Simulation summary

We ran DFT (PBEsol) on NaLiTi2O4 (C2/m) and found that its unit cell volume is 155.3 Å³, its number of formula units Z is 2 and its volume per atom is 9.705 Å³. When Cu2CoI4 (I-42m) is calculated with r2SCAN meta-GGA, the unit cell volume (14 atoms) is 432.5 Å³ and the volume per atom is 30.89 Å³. When minrecordite (CaZn(CO3)2) is calculated with r2SCAN meta-GGA, the unit cell volume (hexagonal axes) is 320.7 Å³, the number of atoms in the cell is 30 and the volume per atom is 10.69 Å³. We ran DFT (PBEsol) on ScMgPdCu (P4/nmm) and found that its volume of the unit cell (Z = 2) is 130.5 Å³. We ran r2SCAN+rVV10 on Sr6Br5Cl7 (Amm2) and found that its volume of the unit cell is 1266 Å³ and its number of formula units Z is 2. We ran r2SCAN+rVV10 on NaMgBi (P4/nmm) and found that its unit cell volume is 170.6 Å³ and its number of formula units Z is 2. We ran PW91 on hexagonal lanthanum(III) oxide and found that its unit cell volume (5 atoms) is 83.17 Å³. We ran r2SCAN meta-GGA on BeSiAs2 (P-4m2) and found that its volume of the conventional unit cell (4 atoms) is 75.56 Å³ and its volume per atom is 18.89 Å³. When Mg2SnSiN4 (Pm) is calculated with MACE-MPA-0 (machine-learned potential), the unit cell volume (8 atoms) is 101.6 Å³. We ran r2SCAN meta-GGA on HfCr2 (Fd-3m) and found that its volume of the conventional unit cell (Z = 8) is 348.0 Å³ and its volume per atom is 14.50 Å³. We ran r2SCAN meta-GGA on InGaSe3 (Cc) and found that its volume of the conventional unit cell is 550.4 Å³ and its number of formula units Z is 4. We ran PBEsol+D3(BJ) on Mg5Se2Te3 (I-4m2) and found that its cell volume V is 584.4 Å³ and its number of formula units Z is 2.